DFT results

(111)-oriented Ru₂FeTa surface in Fm3̄m, terminated by half a layer of Fe, with Ru beneath; r²SCAN; surface energy: 3.12 J/m2
AgAuEu in C2/m; SevenNet-l3i5 (machine-learned potential); shear modulus (Hill average): 14.35 GPa; Young's modulus (Hill average): 39.62 GPa; Poisson's ratio (Hill average): 0.381; longitudinal speed of sound in a polycrystal: 2.694 km/s; transverse speed of sound in a polycrystal: 1.182 km/s; elastic Debye temperature: 136.6 K
RhMgCa₃ in C2/m; r²SCAN; interband ε2 (0.5 eV): 80; interband ε2 (0.75 eV): 40; interband ε2 (1 eV): 23; interband ε2 (1.25 eV): 15; interband ε2 (1.5 eV): 11; interband ε2 (2 eV): 8.1
PuMg₂Rb₃Cl₉ in P3̄m1; r²SCAN+rVV10; effective density of valence states at 300 K: 9.5e+20 per cm³; distance to the next valence band of its spin: 0.00 eV